First-principles data

With r2SCAN, we obtain for Sc<sub>6</sub>Ir<sub>5</sub> [No. 71] a cell volume of 392.5 Å³ and a number of atoms in the cell of 22. With r2SCAN, we obtain for Sr<sub>2</sub>Au<sub>2</sub>GeSi [No. 187] a volume of the conventional unit cell of 149.9 Å³ and a number of atoms in the cell of 6. With LDA, we obtain for RuAg<sub>4</sub> [No. 2] (remark: not the ground state) a unit cell volume (Z = 1) of 77.81 Å³. Calculations on Nb<sub>6</sub>RhGa [No. 200] with HSE06 yield a conventional cell volume (Z = 1) of 135.5 Å³. Calculations on CeU<sub>3</sub>B<sub>3</sub>C<sub>5</sub> [No. 25] with PBEsol yield a volume of the unit cell of 139.2 Å³ and a number of formula units Z of 1. Calculations on C<sub>14</sub>H<sub>16</sub>O<sub>5</sub> [No. 2] with r2SCAN+rVV10 yield a unit cell volume (Z = 2) of 599.9 Å³ and a volume per atom of 8.570 Å³. Calculations on ScAgTe<sub>2</sub> [No. 164] with LDA yield a cell volume (Z = 1) of 96.46 Å³. With PET-OMAD-S (machine-learned potential), we obtain for TaNbMoP<sub>3</sub> [No. 174] a unit cell volume (6 atoms) of 90.04 Å³. With PBEsol, we obtain for MgCdS<sub>2</sub> [No. 160] a unit cell volume (hexagonal axes, 12 atoms) of 283.7 Å³. Calculations on CoAl<sub>2</sub> [No. 70] with MACE-MPA-0 (machine-learned potential) yield a unit-cell volume of 658.3 Å³ and a number of atoms in the cell of 48. With r2SCAN, we obtain for PbHgSeTe [P3m1] a unit-cell volume (Z = 2) of 300.9 Å³. Calculations on YCuMoWO<sub>8</sub> [No. 1] with vdW-DF-cx yield a conventional cell volume (Z = 1) of 151.5 Å³. Calculations on Zn<sub>3</sub>Hg<sub>5</sub>Se<sub>4</sub>Te<sub>4</sub> [No. 1] with Stillinger-Weber (force field) yield a volume of the unit cell of 459.9 Å³ and a number of formula units Z of 1. Calculations on TaAl2B6 [R-3m] with PET-OMAD-S (machine-learned potential) yield a volume of the unit cell (hexagonal axes, 27 atoms) of 236.0 Å³. Calculations on GaAl<sub>3</sub>P<sub>3</sub>As [No. 6] with r2SCAN+D3(BJ) yield a conventional cell volume (8 atoms) of 166.3 Å³. With r2SCAN, we obtain for MgHg<sub>2</sub>S<sub>3</sub> [No. 9] a unit cell volume (Z = 4) of 595.6 Å³. Calculations on PbHg<sub>3</sub>S<sub>4</sub> [No. 215] with MACE-MPA-0 (machine-learned potential) yield a volume of the unit cell (Z = 1) of 234.7 Å³ and a volume per atom of 29.34 Å³. With PET-OMAD-S (machine-learned potential), we obtain for ZrGaCd<sub>2</sub> [No. 139] a conventional cell volume of 156.9 Å³ and a number of formula units Z of 2. With r2SCAN+D3(BJ), we obtain for AsI<sub>3</sub> [No. 148] a cell volume (hexagonal axes) of 925.7 Å³, a number of formula units Z of 6 and a volume per atom of 38.57 Å³. Calculations on Rb5NaBi2 [P63/mmc] with r2SCAN+rVV10 yield a cell volume of 797.9 Å³ and a number of formula units Z of 2. Calculations on OsC<sub>2</sub>O<sub>2</sub>I<sub>2</sub> [No. 61] with r2SCAN+rVV10 yield a unit cell volume of 1334 Å³ and a number of atoms in the cell of 56. With PBEsol, we obtain for Ta<sub>5</sub>Se<sub>4</sub> [No. 87] a volume of the unit cell of 325.9 Å³ and a number of atoms in the cell of 18. Calculations on LiZn<sub>2</sub>AlO<sub>4</sub> [No. 121] with PET-MAD-S 1.6 (machine-learned potential) yield a volume of the unit cell of 174.6 Å³, a number of atoms in the cell of 16 and a volume per atom of 10.91 Å³. With r2SCAN, we obtain for CaLa2Zn [P4/mmm] a unit cell volume of 135.9 Å³, a number of formula units Z of 1 and a volume per atom of 33.97 Å³. With r2SCAN, we obtain for Mg2HfTiN4 [P1] a unit cell volume of 252.0 Å³ and a number of formula units Z of 3. Calculations on Zn<sub>4</sub>SSe<sub>2</sub>Te [No. 156] with PBEsol yield a conventional cell volume of 366.9 Å³ and a number of formula units Z of 2. With PBEsol+D3, we obtain for LiO<sub>2</sub>Cl [No. 138] (remark: doubtful: it relaxed to a cell whose proportions differ from the given one's by over 8%) a volume of the unit cell (16 atoms) of 211.0 Å³. With LDA, we obtain for Sr<sub>2</sub>HfZrS<sub>5</sub>O [No. 8] a unit cell volume (20 atoms) of 413.6 Å³ and a volume per atom of 20.68 Å³. Calculations on CaRh<sub>3</sub>Sn<sub>2</sub> [No. 183] with r2SCAN yield a unit cell volume (6 atoms) of 119.5 Å³. Calculations on Y4CoSi2 [C2/m] with r2SCAN yield a unit cell volume (28 atoms) of 655.5 Å³ and a volume per atom of 23.41 Å³. Calculations on Ti<sub>2</sub>Zr<sub>2</sub>MoC<sub>5</sub> [No. 160] with MACE-MPA-0 (machine-learned potential) yield a unit cell volume (hexagonal axes, Z = 3) of 343.1 Å³ and a volume per atom of 11.44 Å³. With r2SCAN, we obtain for Ni<sub>2</sub>B [No. 140] a unit cell volume (12 atoms) of 102.4 Å³.